Simulation summary

r2SCAN+rVV10 run on Zn3O2S in No. 4 finished: unit cell volume (24 atoms) = 332.4 Å³
MEAM (force field) run on Co7Al in No. 225 finished: unit cell volume (32 atoms) = 381.6 Å³
rev-vdW-DF2 run on α-cesium antimony chloride in No. 150 finished: cell volume = 455.1 Å³, number of atoms in the cell = 14
HSEsol run on Mg6Cd2InSe9 in P1 finished: unit cell volume (Z = 2) = 964.8 Å³
SevenNet-0 (machine-learned potential) run on potassium cyanamide in No. 139 finished: unit-cell volume (Z = 2) = 243.9 Å³
CHGNet 0.3.0 (machine-learned potential) run on Ba2LaTaO6 in C2/m finished: unit cell volume (Z = 2) = 332.0 Å³, volume per atom = 16.60 Å³
DFT-PBE run on PbSnF6 in No. 148 finished: unit cell volume (hexagonal axes, Z = 3) = 349.2 Å³
DFT-HSE06 run on BaSrPdAg in F-43m finished: unit cell volume (16 atoms) = 486.2 Å³
MACE-MPA-0+D3(BJ) (machine-learned potential) run on Ga2TeSe in P-6m2 finished: unit cell volume = 215.5 Å³, number of atoms in the cell = 8, volume per atom = 26.94 Å³
DFT-r2SCAN run on Sc3As2 in No. 148 finished: unit-cell volume (hexagonal axes) = 908.6 Å³, number of formula units Z = 9
MACE-MPA-0+D3(BJ) (machine-learned potential) run on SiSe2 in P-3m1 finished: cell volume (Z = 1) = 62.01 Å³
revTPSS run on HfTiMo2CN3 in P3m1 finished: volume of the conventional unit cell (Z = 1) = 84.26 Å³